{"compound": "Rb2PtC2", "space_group": "P-3m1", "method": "rMS-RPBEl", "unit-cell volume (Z = 1) [Å³]": 142.2}
{"compound": "YPtBi", "space_group": "No. 131", "method": "SevenNet-0 (machine-learned potential)", "conventional cell volume (6 atoms) [Å³]": 157.1, "volume per atom [Å³]": 26.18}
{"compound": "Er2Mn3Si5", "space_group": "P4/mnc", "method": "r2SCAN", "conventional cell volume [Å³]": 607.6, "number of atoms in the cell": 40}
{"compound": "CuSeO4", "space_group": "No. 62", "method": "r2SCAN+U+rVV10", "cell volume V (Z = 4) [Å³]": 290.2}
{"compound": "NbWPt6", "space_group": "P4/mmm", "method": "MACE-MPA-0 (machine-learned potential)", "conventional cell volume (8 atoms) [Å³]": 127.3}
{"compound": "CaLa2Zn", "space_group": "No. 71", "method": "N12", "cell volume V [Å³]": 248.4, "number of formula units Z": 2}
{"compound": "MnPt7", "space_group": "No. 65", "method": "SevenNet-l3i5 (machine-learned potential)", "unit cell volume (16 atoms) [Å³]": 244.8}
{"compound": "Cs6Al4O9", "space_group": "R-3m", "method": "PBE", "cell volume (hexagonal axes, Z = 3) [Å³]": 1136}
{"compound": "La8IrPd2", "space_group": "C2/m", "method": "r2SCAN", "unit cell volume (22 atoms) [Å³]": 723.8}
{"compound": "CuC2N3", "space_group": "Pnma", "method": "PBEsol", "cell volume V [Å³]": 332.0, "number of atoms in the cell": 24, "volume per atom [Å³]": 13.83}
{"compound": "Zn2GeSiSb3P", "space_group": "P1", "method": "r2SCAN", "cell volume (8 atoms) [Å³]": 204.4, "volume per atom [Å³]": 25.55}
{"compound": "SrFeF5", "space_group": "C2/c", "method": "r2SCAN", "conventional cell volume [Å³]": 448.6, "number of atoms in the cell": 28, "volume per atom [Å³]": 16.02}
{"compound": "magnetite (Fe3O4)", "space_group": "No. 227", "method": "r2SCAN", "volume of the unit cell [Å³]": 582.1, "number of formula units Z": 8}
{"compound": "BiSbS3", "space_group": "Immm", "method": "PET-OMAD-S (machine-learned potential)", "volume of the conventional unit cell (Z = 4) [Å³]": 475.2}
{"compound": "LiCdBO3", "space_group": "No. 2", "method": "r2SCAN", "cell volume (Z = 2) [Å³]": 131.4}
{"compound": "K3AlH6", "space_group": "No. 14", "method": "PBE", "volume of the conventional unit cell [Å³]": 313.0, "number of atoms in the cell": 20}
{"compound": "CsPbAs", "space_group": "No. 160", "method": "PBEsol", "remark": "doubtful: it relaxed to a cell whose proportions differ from the given one's by over 8%", "cell volume V (hexagonal axes, 9 atoms) [Å³]": 329.3}
{"compound": "Y2Ni12Si7", "space_group": "No. 174", "method": "r2SCAN", "cell volume [Å³]": 264.4, "number of atoms in the cell": 21}
{"compound": "Fe3Mn2Pt4Ni3", "space_group": "P2/m", "method": "PBEsol", "remark": "doubtful", "unit cell volume [Å³]": 151.9, "number of formula units Z": 1, "volume per atom [Å³]": 12.65}
{"compound": "ordered TaVSi2Sb1.5P0.5", "space_group": "No. 107", "method": "BEEF-vdW", "volume of the conventional unit cell (24 atoms) [Å³]": 402.5}
{"compound": "Ca2Pt3Ag", "space_group": "No. 166", "method": "mBEEF", "unit cell volume (hexagonal axes) [Å³]": 342.1, "number of formula units Z": 3}
{"compound": "Sr3(BO3)2", "space_group": "R-3c", "method": "r2SCAN", "volume of the conventional unit cell (hexagonal axes, 66 atoms) [Å³]": 889.7, "volume per atom [Å³]": 13.48}
{"compound": "Ta4WNb", "space_group": "No. 123", "method": "r2SCAN", "volume of the conventional unit cell [Å³]": 105.7, "number of formula units Z": 1}
{"compound": "SiP", "space_group": "No. 166", "method": "r2SCAN+D3(BJ)", "cell volume V (hexagonal axes) [Å³]": 242.2, "number of atoms in the cell": 12}
{"compound": "rocksalt ZrC", "space_group": "No. 225", "method": "r2SCAN", "volume of the conventional unit cell (Z = 4) [Å³]": 104.6}
{"compound": "rock-salt AgCl", "space_group": "Fm-3m", "method": "CHGNet 0.3.0 (machine-learned potential)", "volume of the conventional unit cell [Å³]": 176.5, "number of atoms in the cell": 8}
{"compound": "C6H8N2O2", "space_group": "No. 14", "method": "r2SCAN+D3(BJ)", "unit cell volume (36 atoms) [Å³]": 303.7}
{"compound": "ordered MnGaAl0.5In0.5", "space_group": "No. 38", "method": "MACE-MPA-0 (machine-learned potential)", "unit cell volume [Å³]": 212.4, "number of atoms in the cell": 12, "volume per atom [Å³]": 17.70}
{"compound": "RaHgO2", "space_group": "No. 166", "method": "r2SCAN+rVV10", "unit-cell volume (hexagonal axes, 12 atoms) [Å³]": 302.6}
{"compound": "B3 AlSb", "method": "PBE+SOC", "conventional cell volume [Å³]": 242.2, "number of formula units Z": 4}
{"compound": "TaVNiPt5", "space_group": "No. 123", "method": "r2SCAN", "volume of the unit cell (Z = 1) [Å³]": 117.9}
{"compound": "tetragonal SrZrO3", "method": "MACE-MPA-0 (machine-learned potential)", "conventional cell volume (Z = 4) [Å³]": 288.4}